Computed values

r2SCAN gives CuInSiGeO6 in No. 146 an E_form of -1.70 eV atom⁻¹.

r2SCAN + spin-orbit coupling predicts that positive charge carriers (holes) in Pr2NCl3 in No. 72 has a Seebeck coefficient S at T = 600 K and doping concentration 1e+18 cm⁻³ of 790 μV/K, a Seebeck coefficient S at T = 600 K and doping concentration 1e+19 cm⁻³ of 592 μV/K, a Seebeck coefficient S at T = 600 K and doping concentration 1e+20 cm⁻³ of 394 μV/K and a Seebeck coefficient S at T = 600 K and doping concentration 1e+21 cm⁻³ of 196 μV/K.

r2SCAN+rVV10 predicts that double-layer TaMnTe3 (remark: this method failed a lab check: work of separation) has a W_sep of 0.326 J/m2.

r2SCAN predicts that KLi4Cu3Cl12 in Im-3 has a net spin moment of 0.10 Bohr magnetons per atom.

r2SCAN+rVV10 with HSE06 band edges predicts that P-6m2 WC(10-11) on R3m MoS2(0001) (remark: this method failed a lab check: a barrier's change between two metals on one substrate) has an n-type SBH of 0.53 eV and a p-type SBH of 0.88 eV.

r2SCAN predicts that CsTl in Fddd has an elastic constant C11 of 18.9 GPa, an elastic constant C12 of 5.8 GPa, an elastic constant C13 of 3.6 GPa, an elastic constant C22 of 24.2 GPa, an elastic constant C23 of 5.6 GPa and an elastic constant C33 of 18.8 GPa.

r2SCAN with HSE06 band edges gives the Sm_{Sr} defect in Sr2TaN3 in No. 15 (8f site at (0.23, 0.12, 0.42), most favorable growth conditions for the defect) an energy of formation for net charge +1 with the electron chemical potential at the VBM of -2.09 eV.

r2SCAN shifted to the HSE06 gap + spin-orbit coupling predicts that Bi3SbS6 in No. 36 has a calculated absorption edge offset above E_g of 0.14 eV, an E_onset (direct absorption, α = 10/μm) of 1.65 eV, a 589 nm absorption coefficient due to k-conserving transitions of 25 per μm and an ideal solar cell efficiency for a 0.5 μm thick absorber with direct absorption only of 28.4 %.

r2SCAN+rVV10 with HSE06 band edges predicts that P4mm PbTiO3(100) on F-43m AgI(110) has a valence band step from AgI to PbTiO3 of -1.02 eV and a conduction band step from AgI to PbTiO3 of -0.44 eV.

r2SCAN predicts that Y4Ir2In5 in No. 10 has a bare plasma frequency ω_pl of 3.95 eV, an RMS Fermi velocity of 4.97 ×10⁵ m/s, a bulk resistivity × electron mean free path of 17.1 ×10⁻¹⁶ Ω m², a minimum unscreened plasma frequency of 3.12 eV, a ħω_p (max) of 4.92 eV and a resistivity–mean free path product along the best axis of 12.2 ×10⁻¹⁶ Ω m².

r2SCAN + spin-orbit coupling gives positive charge carriers (holes) in scheelite LuVO4 a Seebeck coefficient S at T = 600 K and doping concentration 1e+18 cm⁻³ of 815 μV/K, a Seebeck coefficient S at T = 600 K and doping concentration 1e+19 cm⁻³ of 617 μV/K, a Seebeck coefficient S at T = 600 K and doping concentration 1e+20 cm⁻³ of 419 μV/K and a Seebeck coefficient S at T = 600 K and doping concentration 1e+21 cm⁻³ of 226 μV/K.

r2SCAN+rVV10 predicts that Ba8PdPt3 in No. 166 has a shear modulus of elasticity of 6.5 GPa, an elastic modulus of 16.9 GPa, a lateral contraction ratio ν of 0.31, a ρ of 5.57 g cm⁻³, a B of 13.4 GPa and a universal elastic anisotropy index of 1.8.

HSE06 predicts that Eu6NbO12 in R-3 has a calculated energy gap for one spin direction of 5.57 eV.

HSE06 predicts that Pu2H4Se in R-3m has a calculated band-gap energy of 2.43 eV.

HSE06 gives the N 1s core level of InGaN2 in No. 26 a binding energy below the valence band edge of 394.56 eV.

r2SCAN predicts that Cs3NaCa2F9 in P-3m1 has a Ca quadrupolar coupling constant C_Q (absolute value) of 0.219 MHz and a highest-frequency Ca NQR line of 0.047 MHz.

r2SCAN + spin-orbit coupling predicts that SrTe2 in No. 15 has a valence-band spin splitting Δ_v of 0.00 meV, an α (VB spin splitting) of 0.00 eV Å, a spin splitting of the conduction band of 0.00 meV and a conduction-band spin-splitting coefficient α of 0.00 eV Å.

r2SCAN predicts that MgS2 in No. 205 has a high-frequency dielectric constant ε_∞ (r2SCAN) of 5.14.

r2SCAN gives ScRh6GeP3 in No. 174 a V/N of 14.4 Å^3/atom.

HISS predicts that MnAl in No. 123 (remark: doubtful; without LO-TO splitting) has a maximum zone-center phonon frequency (no LO-TO splitting) of 286 cm⁻¹.

DD-r2SCANH with spin-orbit coupling predicts that Zr3SiO8 in No. 121 has a calculated band-gap energy of 6.49 eV.

r2SCAN gives NpBeP in No. 194 a DOS(E_F) of 0.34 per eV per atom.

r2SCAN predicts that ZrCuSn in No. 194 has a wavelength of the reflectance dip of 430 nm and a dip reflectance of 42 %.

vdW-DF2 predicts that Ti3Mo4 in No. 139 has a V/N of 17.0 Å^3/atom.